Simulation summary

cristobalite-like GeSe<sub>2</sub> [No. 122] by PBEsol -> volume of the unit cell (12 atoms) 322.3 Å³
CdHgS<sub>2</sub> [No. 115] by Stillinger-Weber (force field) -> cell volume V 99.93 Å³, number of formula units Z 1
half-Heusler ScPdSb by MACE-MPA-0 (machine-learned potential) -> unit-cell volume 258.2 Å³, number of formula units Z 4
HfNb<sub>9</sub> [No. 123] by PBEsol -> unit cell volume 178.5 Å³, number of formula units Z 1
ZnBe<sub>4</sub>Te<sub>5</sub> [No. 82] by HSE06 -> volume of the conventional unit cell 470.6 Å³, number of formula units Z 2
CsTi<sub>3</sub>Te<sub>3</sub> [No. 176] by r2SCAN+rVV10 -> unit-cell volume (14 atoms) 431.9 Å³
La<sub>6</sub>Ru<sub>2</sub>Sn [No. 12] by r2SCAN -> unit-cell volume (Z = 2) 530.1 Å³
RuCo<sub>2</sub>NiSi<sub>4</sub> [No. 166] by MACE-MPA-0 (machine-learned potential) -> conventional cell volume (hexagonal axes) 270.3 Å³, number of formula units Z 3, volume per atom 11.26 Å³
Na<sub>2</sub>HfF<sub>6</sub> [No. 162] by r2SCAN -> cell volume V (Z = 1) 123.3 Å³
NbCu<sub>2</sub>Zn<sub>3</sub> [No. 123] by HSE12s -> cell volume V (6 atoms) 84.51 Å³
inverse perovskite La<sub>3</sub>InO by r2SCAN+rVV10 -> unit cell volume (Z = 1) 129.9 Å³
RbNaCO<sub>3</sub> [No. 156] by PET-OMAD-S (machine-learned potential) -> cell volume 189.4 Å³, number of formula units Z 2
Ir2ZnSi [P4/mmm] by SevenNet-0 (machine-learned potential) -> cell volume (Z = 1) 56.85 Å³
ScZnSn [No. 62] by r2SCAN+D3(BJ)-ATM -> cell volume (Z = 4) 238.3 Å³, volume per atom 19.86 Å³
Cs<sub>3</sub>KAg<sub>2</sub>P<sub>2</sub> [No. 6] by PBEsol -> volume of the conventional unit cell 255.7 Å³, number of formula units Z 1
Sc5Te4Se4 [P1] by r2SCAN+rVV10 -> conventional cell volume 352.7 Å³, number of atoms in the cell 13
In<sub>3</sub>N<sub>2</sub>As [No. 156] by OFR2 -> volume of the conventional unit cell 114.9 Å³, number of formula units Z 1
BaCaAu<sub>2</sub>Ag<sub>2</sub> [No. 164] by mBEEF -> conventional cell volume (6 atoms) 157.0 Å³
La<sub>2</sub>O<sub>3</sub> [No. 186] by r2SCAN -> volume of the conventional unit cell 329.2 Å³, number of atoms in the cell 20
K<sub>2</sub>AgVS<sub>4</sub> [No. 70] by HSE06 -> volume of the conventional unit cell 1734 Å³, number of formula units Z 8
LuBiV<sub>2</sub>O<sub>8</sub> [No. 119] by r2SCAN -> unit-cell volume (Z = 2) 326.3 Å³, volume per atom 13.60 Å³
CrS [No. 194] by r2SCAN (remark: not the ground state; doubtful) -> unit cell volume 66.68 Å³, number of formula units Z 2
MgCd<sub>2</sub>Se<sub>2</sub>Te [No. 44] by PBEsol -> unit cell volume 354.1 Å³, number of atoms in the cell 12, volume per atom 29.51 Å³
CdZn2O3 [P63mc] by PBEsol -> cell volume V (12 atoms) 159.0 Å³
ScMnAl [Imma] by r2SCAN -> cell volume V 211.3 Å³, number of atoms in the cell 12
GeSi<sub>2</sub>N<sub>4</sub> [No. 122] by PET-OMat-S (machine-learned potential) -> unit cell volume 290.2 Å³, number of formula units Z 4
MoPt<sub>4</sub> [No. 87] by PET-OMat-S (machine-learned potential) -> cell volume V (Z = 2) 154.6 Å³
Pt2AuCu2Pd3 [C2/m] by EAM (force field) -> volume of the unit cell 227.2 Å³, number of atoms in the cell 16
Li10Cu2BN5 [P-3m1] by r2SCAN -> unit cell volume 200.5 Å³, number of formula units Z 1
PdIn [No. 62] by PBEsol -> cell volume V 142.0 Å³, number of atoms in the cell 8
Li<sub>2</sub>InBS<sub>3</sub> [No. 62] by r2SCAN+rVV10 -> volume of the conventional unit cell 532.0 Å³, number of atoms in the cell 28
Rh(AsF<sub>6</sub>)F<sub>2</sub> [No. 2] by r2SCAN+rVV10 -> cell volume 261.8 Å³, number of formula units Z 2